Simulation summary

VMn₄Ni₁₅ [P4/mmm, no. 123] | r2SCAN meta-GGA | formation enthalpy: -0.20 eV per atom
Ti3GeN2 [P63/mmc] | r2SCAN meta-GGA | formation enthalpy: -1.50 eV per atom
HfTe [P4/nmm, no. 129] | r2SCAN meta-GGA | formation enthalpy: -0.78 eV per atom
Co₂Al₃ [P3̄m1, no. 164] | MS2 (remark: doubtful: it includes the strain energy of another functional's geometry) | formation enthalpy: -0.40 eV per atom
Ca4Cu [C2/m] | r2SCAN meta-GGA | formation enthalpy: 0.00 eV per atom
DyAgTe2 [P-421m] | HSEsol | formation enthalpy: -1.11 eV per atom
La₂(CN₂)NI [Cmmm, no. 65] | r2SCAN meta-GGA | formation enthalpy: -1.39 eV per atom
YCuSi [P4/nmm, no. 129] | BEEF-vdW | formation enthalpy: -0.63 eV per atom
CsIn₂NpI₆ [R3, no. 146] | r2SCAN+rVV10 | formation enthalpy: -1.07 eV per atom
Sc4Mn2CH [Fd-3m] | r2SCAN meta-GGA | formation enthalpy: -0.21 eV per atom
Ti₄Nb₅In₂ [C2/m, no. 12] | r2SCAN meta-GGA | formation enthalpy: -0.07 eV per atom
Mg₃TiRh₄ [R3̄m, no. 166] | PET-MAD-S 1.6 (machine-learned potential) | formation enthalpy: -0.71 eV per atom